Computed values

Formula, Symmetry, Method, Result
Hf3Fe2Ni, "P4/mmm, tetragonal", r2SCAN meta-GGA, magnitude of the spin contribution to the iron magnetic moment in the presence of SOC 1.39 μB; magnitude of the spin contribution to the nickel magnetic moment in the presence of SOC 0.19 μB; total spin mag. moment incl. SO coupling 1.51 μB per formula unit
Ag2FeNpO6, "C2/m, monoclinic", r2SCAN+U, magnitude of the spin contribution to the iron magnetic moment in the presence of SOC 3.97 μB
Rb2Ir3NbO12, "C2, monoclinic", r2SCAN meta-GGA, magnitude of the spin contribution to the iridium magnetic moment in the presence of SOC 0.65 μB
Ba3Ti2TaO9, "P-3m1, trigonal", r2SCAN+U, magnitude of the spin contribution to the titanium magnetic moment in the presence of SOC 0.35 μB; total spin mag. moment incl. SO coupling 1.00 μB per formula unit
Ni4IrPt5, P4/mmm, r2SCAN meta-GGA, magnitude of the spin contribution to the nickel magnetic moment in the presence of SOC 0.89 μB; magnitude of the spin contribution to the iridium magnetic moment in the presence of SOC 0.13 μB; total spin mag. moment incl. SO coupling 4.56 μB per formula unit
Ta3VSe6, "P6_322, hexagonal", r2SCAN meta-GGA, magnitude of the spin contribution to the vanadium magnetic moment in the presence of SOC 2.03 μB
Fr3CrF7, "Pbam, orthorhombic", r2SCAN+U, magnitude of the spin contribution to the chromium magnetic moment in the presence of SOC 1.63 μB; total spin mag. moment incl. SO coupling 2.00 μB per formula unit
Ti2Co2Ir2GaAl, "P-4m2, tetragonal", r2SCAN meta-GGA, magnitude of the spin contribution to the cobalt magnetic moment in the presence of SOC 1.45 μB